crystal	symmetry	case	method	magnetization M [μB per atom]
Ca₂IrNiO₆	C2/m	-	r2SCAN+U	0.00
Ni₅Pt₅W₂	C2/m	-	r2SCAN	0.00
Co₃Na₃NiO₈	R3̄m	-	r2SCAN+U	0.00
PbSnS2	P21/m	-	r2SCAN+rVV10	0.00
C20H12N4NiS8	P-1	at 2 GPa	r2SCAN+D3(BJ)	0.02
Ca₃MoO₆	P2₁/c	-	r2SCAN	0.00
GaHf₂₃N₁₂	Pmm2	-	r2SCAN	0.00
CCuFKO₃	Pmc2₁	-	r2SCAN	0.00